Computed values

Task: estimate the DFT-r2SCAN result for tetragonal Ca₂Ag₃ZnGa₄ intermetallic [P4̄m2].
Answer: energy above hull 73 meV/atom, cohesive energy 2.86 eV/atom, states at Fermi level 0.42 per eV per atom, unenhanced Sommerfeld coefficient 9.9 mJ/(mol K²) and density 6.16 g/cm³

Q: What does DFT-r2SCAN give for Mo4InGaC2 [P-6m2]?
A: The energy above hull is 78 meV/atom, the cohesive energy is 5.45 eV/atom, the states at Fermi level is 0.58 per eV per atom, the unenhanced Sommerfeld coefficient is 10.88 mJ/(mol K²) and the density is 8.83 g/cm³.

Q: What does r²SCAN+rVV10 give for monoclinic niobium nickel telluride NbNiTe₂ [P2₁/c]?
A: The energy above hull is 0.0 meV/atom, the cohesive energy is 4.67 eV/atom, the states at Fermi level is 0.44 per eV per atom, the unenhanced Sommerfeld coefficient is 4.16 mJ/(mol K²), the density is 7.41 g/cm³ and the formation energy with spin-orbit coupling is -0.487 eV/atom.

Q: What does DFT-r2SCAN give for hexagonal yttrium palladium phosphide YPdP [P6₃/mmc]?
A: The energy above hull is 0.0 meV/atom, the cohesive energy is 5.26 eV/atom, the states at Fermi level is 0.27 per eV per atom, the unenhanced Sommerfeld coefficient is 1.89 mJ/(mol K²) and the density is 6.67 g/cm³.

Q: What does DFT-r2SCAN give for Nb2CSe [P63/mmc]?
A: The energy above hull is 62 meV/atom, the cohesive energy is 6.53 eV/atom, the states at Fermi level is 0.44 per eV per atom, the unenhanced Sommerfeld coefficient is 4.16 mJ/(mol K²) and the density is 7.69 g/cm³.

Task: estimate the DFT-r2SCAN result for tetragonal TiTa₂W intermetallic [P4/mmm].
Answer: energy above hull 51 meV/atom, cohesive energy 7.15 eV/atom, states at Fermi level 0.97 per eV per atom, unenhanced Sommerfeld coefficient 9.20 mJ/(mol K²), density 14.39 g/cm³ and formation energy with spin-orbit coupling -0.010 eV/atom

Task: estimate the DFT-r2SCAN result for AgV4S8 [C2/m].
Answer: energy above hull 12 meV/atom, cohesive energy 4.45 eV/atom, states at Fermi level 0.15 per eV per atom, unenhanced Sommerfeld coefficient 4.4 mJ/(mol K²) and density 3.82 g/cm³

Q: What does DFT-r2SCAN give for Gd4BC2Br3 [P21/m]?
A: The energy above hull is 0.0 meV/atom, the cohesive energy is 5.40 eV/atom, the states at Fermi level is 0.18 per eV per atom, the unenhanced Sommerfeld coefficient is 4.2 mJ/(mol K²) and the density is 7.01 g/cm³.